First-principles data

| Crystal | Space group | Case | Theory | Remark | Result |
|---|---|---|---|---|---|
| rhombohedral VHSeS | R3m | - | r²SCAN+rVV10 | - | electron density of states mass 3.2 m_e; effective density of conduction states at 300 K 1.4e+20 per cm³; distance to the next conduction band 0.52 eV; hole mass 1.4 m_e; hole density of states mass 2.6 m_e; effective density of valence states at 300 K 1.1e+20 per cm³ |
| monoclinic Tl2Ca3Br8 | C2/m | - | r²SCAN+rVV10 | - | volume 36.1 Å³ per atom |
| cubic dysprosium oxide | Ia-3 | Dy vacancy (V_Dy), 8a site at (0, 0, 0) | r²SCAN with HSE06 band edges | 4f levels left out | transition level above valence band (-2/-3) 1.94 eV; transition level below conduction band (-2/-3) 3.55 eV |
| tetragonal Co2IrO6 | P42/mnm | - | r²SCAN+U | - | field gradient Vzz (Co) -2.14 ×10²¹ V/m²; quadrupole coupling size (Co) 21.7 MHz; highest NQR line (Co) 4.63 MHz |
| Cr4O3F9 | P1 | - | r²SCAN+U | - | mean Bader basin volume (Cr) 7.0 Å³; mean Bader basin volume (O) 13.2 Å³; mean Bader basin volume (F) 12.6 Å³ |
| tetragonal La6MgZn | I4/mmm | - | r²SCAN | - | nearest neighbours (La–Mg) 3.33 Å; nearest neighbours (La–Zn) 3.33 Å; nearest neighbours (La–La) 3.75 Å |
| cubic potassium hexabromoosmate | Fm-3m | uniaxial [111] strain of -1% | MACE-MPA-0 (machine-learned potential) | - | energy relative to the unstrained cell 0.151 meV/atom; uniaxial stress, positive in tension -0.143 GPa |
| orthorhombic CaPd3Al5 | Cmcm | - | r²SCAN | - | colour CIELAB (L*) 82; colour CIELAB (a*) 3; colour CIELAB (b*) 20; colour CIELAB (C*) 20 |
| SiC(110) (zinc blende type)/NiAl(110) interface | - | - | r²SCAN+rVV10 | this method failed its lab check | work of separation 2.86 J/m²; work of adhesion (at most twice the metal's surface energy) 2.86 J/m²; contact angle 65 degrees |
| non-crystalline Al-Si-Mg-O (cation ratio Al:Si:Mg = 50:39:11) | - | - | r²SCAN+rVV10 | a learned potential made the glass | mean Born charge (Al) 2.74 e; mean Born charge (Mg) 2.07 e; mean Born charge (O) -1.72 e; mean Born charge (Si) 3.16 e |
| amorphous Al51La33Ta16 oxide | - | - | r²SCAN+rVV10 | a learned potential made the glass | Cahill-Pohl minimum thermal conductivity at 300 K 0.92 W/(m K); Cahill-Pohl minimum thermal conductivity at high temperature 1.0 W/(m K); longitudinal speed of sound 5.11 km/s; transverse speed of sound 2.65 km/s |
| NbSe2/MoSSe monolayer (S side down) contact | - | - | r²SCAN+rVV10 with HSE06 band edges | this method failed a lab check: a barrier's change between two contacts, against spectra | electron barrier 1.13 eV; hole barrier 0.815 eV |